NiGe64 (space group R-3m, #166)
functional: r2SCAN meta-GGA
unit-cell volume (hexagonal axes): 4411 Å³
number of formula units Z: 3

CuBe4Si (space group F-43m, #216)
functional: DFT (PBEsol)
volume of the conventional unit cell (Z = 4): 223.0 Å³
volume per atom: 9.290 Å³